Simulation summary

When HfTa4C2N2 in C2/m is calculated with PET-OMAD-S (machine-learned potential), the unit-cell volume (18 atoms) is 213.5 Å³. We ran HSE06 on monoclinic BaSr4SnS6 in C2/m and found that its cell volume V is 672.8 Å³, its number of atoms in the cell is 24 and its volume per atom is 28.03 Å³.